Computed values

trigonal NaAgSbBr6 (#149) was studied in r²SCAN+rVV10, where its total spin moment (SOC included) equals 0.46 μB per formula unit. Within DFT (r2SCAN), MgRh2PtB (P4/mmm) is found to have a total spin moment (SOC included) of 0.25 μB per formula unit.